{"formula": "Zr2Pd3Pt3", "sg": "Pmmm", "xc": "r2SCAN", "ħω_p [eV]": 2.01, "r.m.s. Fermi speed [×10⁵ m/s]": 4.12, "bulk resistivity × electron mean free path [×10⁻¹⁶ Ω m²]": 59.1, "minimum unscreened plasma frequency [eV]": 1.71, "largest principal value of ω_p [eV]": 2.36, "resistivity scaling figure of merit ρλ for the best axis [×10⁻¹⁶ Ω m²]": 48.9}
{"formula": "layered hexagonal MgMoN₂", "case": "V_N", "xc": "DD-RSH-CAM", "(1+/0) thermodynamic transition level above the valence band edge [eV]": 0.18, "(1+/0) thermodynamic transition level below the conduction band edge [eV]": 1.08, "(0/1−) thermodynamic transition level above the valence band edge [eV]": 0.51, "(0/1−) thermodynamic transition level below the conduction band edge [eV]": 0.75}
{"formula": "CrPt₂In", "sg": "P4/mmm, no. 123", "case": "under biaxial strain of +2.4% in the (001) plane, other dimensions fixed", "xc": "MN15-L", "maximum site-projected spin moment [μ_B]": 4.042}
{"formula": "K₃ErY₂Se₆", "sg": "C2/m, no. 12", "xc": "r2SCAN+rVV10", "energy separation ΔE to the next valence band [eV]": 0.00}
{"formula": "Mg₂Zn₂S₂SeTe", "sg": "Pm, no. 6", "xc": "r2SCAN", "ε_∞ (isotropic average)": 5.157, "polarization-averaged long-wavelength refractive index": 2.271}
{"formula": "K₂Ti₂Sn₂O₇", "sg": "P-3m1, no. 164", "xc": "r2SCAN", "DOS effective mass m_d* of the conduction band [m₀]": 2.8, "electron effective density of states (Nc) at room temperature [cm^-3]": 1.2e+20, "energy distance from the lowest conduction band to the next [eV]": 0.00, "effective mass of holes [m₀]": 0.79, "valence-band density-of-states effective mass [m₀]": 0.77, "VB effective density of states at room temperature [cm^-3]": 1.7e+19}
{"formula": "Ba3ZnON2", "sg": "P4/mmm", "xc": "r2SCAN", "electron mass m* in the basal (ab) plane [m₀]": 1.0, "electron effective mass m_e* along the c direction [m₀]": 0.32}
{"formula": "GeIrSe", "sg": "P2₁, no. 4", "case": "Cl_Se, 2a site at (0.34, 0.26, 0.94)", "xc": "r2SCAN with HSE06 band edges", "zero-phonon line for hole capture in charge state 0 [eV]": 0.74, "E_rel (h⁺ capture at q = 0) [eV]": 0.24, "average phonon energy ⟨ħω⟩ for hole trapping at a defect of charge 0 [meV]": 23, "Huang–Rhys factor (lower bound) for hole capture in the 0 charge state": 10.8, "crossing-point barrier for nonradiative multiphonon hole capture by the center in charge state 0 [eV]": 0.26, "PL band maximum ħω_max for radiative capture of a VBM hole in charge state 0 [eV]": 0.50}
{"formula": "YbHg₂", "case": "(11-20) surface slab, ~10 Å thick", "xc": "HSE06", "remark": "doubtful", "D(E) averaged from about 0.2 eV below to about 0.2 eV above E_F [states/eV per atom]": 0.665}
{"formula": "Ba4Zr3O10", "sg": "I4/mmm", "xc": "r2SCAN", "elastic tensor component C11 [GPa]": 276, "elastic tensor component C12 [GPa]": 72.0, "elastic tensor component C13 [GPa]": 76.0, "elastic tensor component C33 [GPa]": 244, "elastic tensor component C44 [GPa]": 61.6, "elastic tensor component C66 [GPa]": 78.8}
{"formula": "Cs₂VF₄", "sg": "I4/mmm, no. 139", "xc": "LDA", "ΔE_f [eV/atom]": -3.02}
{"formula": "SrTeO₃", "sg": "P2₁/c, no. 14", "xc": "r2SCAN", "u_rms(Sr) along a at 298 K [Å]": 0.100, "rms displacement of Sr along the b axis at 298 K [Å]": 0.085, "root mean square atomic displacement (Sr, ∥ c, 298 K) [Å]": 0.098, "u_rms(Te) along a at 298 K [Å]": 0.092, "rms displacement of Te along the b axis at 298 K [Å]": 0.082, "root mean square atomic displacement (Te, ∥ c, 298 K) [Å]": 0.090}
{"formula": "Sr₂Cu₂In(001) slab", "sg": "Immm, no. 71", "xc": "PBEsol", "surface energy per unit area [J/m^2]": 0.66}
{"formula": "Pt₃Ag₂", "sg": "P-3m1, no. 164", "xc": "r2SCAN", "D(E) averaged from about 0.2 eV below to about 0.2 eV above E_F [states/eV per atom]": 0.737}
{"formula": "Y3Sc4Rh4", "sg": "Immm", "xc": "r2SCAN", "remark": "metallic, and in good metals electrons carry most of the heat", "B/G": 3.88, "longitudinal elastic wave velocity (v_l) [km/s]": 4.56, "transverse sound velocity [km/s]": 2.00, "average sound speed v_avg [km/s]": 2.26, "θ_Debye [K]": 242, "κ_min [W/(m·K)]": 0.62}
{"formula": "CaIrGe₃(100) slab", "sg": "I4mm, no. 107", "case": "top layer CaIrGe₃, then CaIrGe₃", "xc": "r2SCAN", "surface energy per unit area [J/m^2]": 0.93}
{"formula": "CuAgWS₄", "sg": "I222, no. 23", "xc": "rVV10", "effective mass of electrons [m₀]": 1.50}
{"formula": "PtAlNbO₆", "sg": "Pbcn, no. 60", "xc": "PET-MAD, harmonic, on a structure that the potential relaxed and DFT didn't", "wavenumber of the lowest-lying q = 0 optical phonon computed with an ML potential (negative for an unstable mode) [cm-1]": 71, "MLIP highest zone-center phonon frequency without the non-analytical correction [cm-1]": 838, "lowest cell-doubling zone-boundary phonon frequency (MLIP, imaginary modes shown as negative) [cm-1]": 37, "most negative phonon frequency (MLIP, 0 if no imaginary modes) [cm-1]": 0, "MLIP maximum phonon frequency [cm-1]": 846, "first moment of the normalised phonon DOS from a machine-learned potential [cm-1]": 421}
{"formula": "LiMn₃AlO₈(01-12) slab", "sg": "R-3m, no. 166", "xc": "r2SCAN", "surface energy per unit area [J/m^2]": 0.96}
{"formula": "C₂₁H₁₆O", "sg": "P-1, no. 2", "xc": "r2SCAN+rVV10 shifted to the HSE06 gap", "lowest photon energy with direct absorption coefficient α_dir ≥ 1 μm⁻¹ [eV]": 3.55, "theoretical onset–gap separation (E_onset − E_gap) [eV]": 0.13, "lowest photon energy with direct absorption coefficient α_dir ≥ 10 μm⁻¹ [eV]": 3.55, "α_direct at λ = 589 nm [per μm]": 0.00, "theoretical maximum power conversion efficiency of a 0.5 μm thick solar cell from direct absorption [%]": 1.0}
{"formula": "Tm5Mg24", "sg": "I-43m", "xc": "r2SCAN", "elastic tensor component C11 [GPa]": 86.5, "elastic tensor component C12 [GPa]": 21.0, "elastic tensor component C44 [GPa]": 19.7}
{"formula": "AcRePO", "sg": "P4/nmm, no. 129", "xc": "r2SCAN", "closest Re–P contact distance [Å]": 2.41, "closest Ac–O contact distance [Å]": 2.43}
{"formula": "Fe6GaGe", "sg": "P4/mmm", "xc": "PBEsol", "electron-phonon mass enhancement parameter λ of minority-spin carriers": 0.36, "spin-resolved λ_tr for the minority channel": 0.37}
{"formula": "chalcopyrite ZnGeP2", "sg": "I-42d", "case": "Ge vacancy", "xc": "r2SCAN with HSE06 band edges", "remark": "further charges may be stable", "E_ZPL (electron capture, initial charge +1) [eV]": 1.55, "E_rel (e⁻ capture at q = +1) [eV]": 0.35, "average vibrational quantum for electron capture by a centre of charge +1 [meV]": 25, "Huang–Rhys factor S (lower bound, electron capture, q = +1)": 13.8, "classical NMP barrier (e⁻ capture, initial charge state +1) [eV]": 1.04, "peak photon energy emitted if electron capture by the +1 charge state is radiative [eV]": 1.20}